Simulation summary

DFT-r2SCAN run on La2IrZn7 (P-4m2) finished: formation energy per atom = -0.38 eV atom⁻¹
r²SCAN+U run on La3AgMn4O12 (P2) finished: formation energy per atom = -2.58 eV atom⁻¹
DFT-r2SCAN run on LiLu2NbO6 (R3) finished: formation energy per atom = -3.30 eV atom⁻¹
DFT-r2SCAN run on Lu2N (P63mc) finished: formation energy per atom = -1.28 eV atom⁻¹
r²SCAN+rVV10 run on BiSb3 (Pmm2) finished: formation energy per atom = 0.01 eV atom⁻¹
DFT-r2SCAN run on Ag2Tl2S3Se (C2) finished: formation energy per atom = -0.25 eV atom⁻¹
DFT-r2SCAN run on Ba3Ir2O9 (R-3c) finished: formation energy per atom = -1.91 eV atom⁻¹
LAK run on Cs2TeCl4I2 (I4/m) (remark: doubtful: it includes the strain energy of another functional's geometry) finished: formation energy per atom = -1.42 eV atom⁻¹
DFT-r2SCAN run on Ca3Cd(CO3)4 (R32) finished: formation energy per atom = -2.17 eV atom⁻¹
WC run on Cu5PdNi2 (I4/mmm) (remark: doubtful: it includes the strain energy of another functional's geometry) finished: formation energy per atom = -0.01 eV atom⁻¹
r²SCAN+rVV10 run on CaLaSb4 (Cmmm) finished: formation energy per atom = -0.78 eV atom⁻¹
r²SCAN+rVV10 run on Pt(Te0.74Se0.26)2 (P-3m1), random mixed crystal finished: formation energy per atom = -0.41 eV atom⁻¹
DFT-r2SCAN run on La0.125Y0.875ScO3 (Pnma), random mixed crystal finished: formation energy per atom = -3.84 eV atom⁻¹
DFT-r2SCAN run on ScGaO3 (Pcca) finished: formation energy per atom = -2.89 eV atom⁻¹
r²SCAN+D4 run on Li2LaBiSe4 (P2/m) (remark: doubtful: it includes the strain energy of another functional's geometry) finished: formation energy per atom = -1.41 eV atom⁻¹
r²SCAN+rVV10 run on Tl2WO6 (P321) finished: formation energy per atom = -1.48 eV atom⁻¹